We ran r2SCAN+rVV10 on RbAuBr2Cl [C2/m] and found that its cell volume (Z = 4) is 618.8 Å³.
We ran PBE on marcasite-type FeSe2 and found that its unit-cell volume (Z = 2) is 99.85 Å³.
When MgLa2O4 [Cmce] is calculated with r2SCAN, the volume of the conventional unit cell (Z = 4) is 384.8 Å³.
When TaNbO5 [P4/nmm] is calculated with PBEsol, the cell volume is 197.0 Å³ and the number of atoms in the cell is 14.
When C14H16N10O8S2 [P-1] is calculated with r2SCAN+rVV10, the unit cell volume is 518.5 Å³ and the number of atoms in the cell is 50.
When FeV2O6 [C2/m] is calculated with HSE06, the unit cell volume is 238.1 Å³ and the number of formula units Z is 2.
When K2GaCl5 [C2/c] is calculated with r2SCAN+rVV10, the unit cell volume is 849.9 Å³, the number of formula units Z is 4 and the volume per atom is 26.56 Å³.
We ran r2SCAN on Ca2PtO4 [Pbam] and found that its volume of the conventional unit cell (Z = 2) is 175.6 Å³.
When TaNb3As3P [P1] is calculated with PBE, the cell volume V is 138.0 Å³, the number of formula units Z is 1 and the volume per atom is 17.25 Å³.
When InAlNSb [P3m1] is calculated with PET-OMAD-S (machine-learned potential), the volume of the conventional unit cell is 85.57 Å³ and the number of formula units Z is 1.
When BaCu2O2 [I4_1/amd] is calculated with r2SCAN, the volume of the conventional unit cell (20 atoms) is 329.8 Å³.
We ran EAM (force field) on TiNi2Cu [Pmmn] and found that its volume of the unit cell (8 atoms) is 100.8 Å³.